Calculated properties

crystal & space group & functional & average nearest-neighbor distance around Hf (CN = 4) [Å] \\
\hline
La$_2$Hf$_2$O$_7$ & No. 12 & r²SCAN & 1.982 \\